DFT results

formula & space group & system & method & remark & result \\
\hline
β-Si3N4 & P63/m & vacancy of Si next to interstitial O & hybrid DFT (HSE06) & v_Si–O_i can rearrange into a lower defect; shallow levels aren't counted & max. stable charge state 3 e \\
anatase (O$_{2}$Ti) & - & (N$_\text{O}$ + H$_\text{i}$) complex & hybrid DFT (HSE06) & the host may rearrange around N_O–H_i(+8); N_O–H_i(+8) may not be converged; shallow levels aren't counted & max. stable charge state 8 e \\
OZn & - & (Si$_\text{Zn}$ + V$_\text{O}$) complex & hybrid DFT (HSE06) & Si_Zn–v_O(+4) may not be converged; shallow levels aren't counted & max. stable charge state 4 e \\
rutile SnO2 & P42/mnm & Si on Sn's site & hybrid DFT (HSE06) & shallow levels aren't counted & max. stable charge state 1 e; most negative stable charge state 0 e \\
CdTe & - & (Ag$_\text{Cd}$ + P$_\text{Te}$) complex & hybrid DFT (HSE06) & shallow levels aren't counted & max. stable charge state 2 e; most negative stable charge state -2 e \\
monoclinic O$_{2}$Zr & - & W$_\text{Zr}$ & hybrid DFT (HSE06) & shallow levels aren't counted & max. stable charge state 2 e; most negative stable charge state -1 e \\
alpha-quartz SiO2 & P3221 & C on Si's site next to C on Si's site & hybrid DFT (HSE06) & shallow levels aren't counted & max. stable charge state 1 e \\
HfO$_{4}$Zr & Pc & (Y$_\text{Hf}$ + H$_\text{i}$) complex, atomically ordered alloy & hybrid DFT (HSE06) & shallow levels aren't counted & max. stable charge state 1 e; most negative stable charge state -2 e \\
bixbyite In$_{2}$O$_{3}$ & Ia$\bar{3}$ & (Hf$_\text{In}$ + W$_\text{In}$) complex & hybrid DFT (HSE06) & Hf_In–W_In(+4) may not be converged; shallow levels aren't counted & max. stable charge state 4 e \\
GaN & - & (Be$_\text{Ga}$ + Mn$_\text{Ga}$) complex & hybrid DFT (HSE06) & shallow levels aren't counted & max. stable charge state 1 e; most negative stable charge state -2 e \\
AlN & - & (O$_\text{N}$ + V$_\text{N}$) complex & hybrid DFT (HSE06) & O_N–v_N(+4) may not be converged; shallow levels aren't counted & max. stable charge state 4 e \\
alpha-Al$_{2}$O$_{3}$ & R$\bar{3}$c & (N$_\text{O}$ + Zn$_\text{Al}$) complex & hybrid DFT (HSE06) & N_O–Zn_Al(+4) may not be converged; shallow levels aren't counted & max. stable charge state 4 e \\
monoclinic GaInO$_{4}$Zn & P2/m & (Ga$_\text{Zn}$ + V$_\text{O}$) complex, atomically ordered alloy & hybrid DFT (HSE06) & shallow levels aren't counted & max. stable charge state 3 e; most negative stable charge state 1 e \\
m-HfO$_{2}$ & - & (Mg$_\text{Hf}$ + Sc$_\text{Hf}$) complex & hybrid DFT (HSE06) & the host may rearrange around Mg_Hf–Sc_Hf(+2); shallow levels aren't counted & max. stable charge state 2 e \\
MgO & - & (B$_\text{Mg}$ + H$_\text{i}$) complex & hybrid DFT (HSE06) & shallow levels aren't counted & max. stable charge state 2 e; most negative stable charge state 0 e \\
h-BN & P6$_{3}$/mmc & (C$_\text{B}$ + Mg$_\text{B}$) complex & hybrid DFT (HSE06) & shallow levels aren't counted & max. stable charge state 1 e \\
sinoite (N$_{2}$OSi$_{2}$) & - & (Al$_\text{Si}$ + B$_\text{Si}$) complex & hybrid DFT (HSE06) & shallow levels aren't counted & max. stable charge state 1 e; most negative stable charge state -2 e \\
cubic Sc2O3 & Ia-3 & F on O's site next to a vacancy of O & hybrid DFT (HSE06) & shallow levels aren't counted & max. stable charge state 3 e; most negative stable charge state -3 e \\